r2SCAN+rVV10 gives Se₆TiZr₂ (C2/m) a K0 of 35 GPa.
r2SCAN gives As₂Pd (C2/c) a K0 of 89 GPa.
r2SCAN gives Zr4GaGe7 (I-4m2) a K0 of 118 GPa.
r2SCAN gives Ag₂CuO₄P (P1) a K0 of 79 GPa.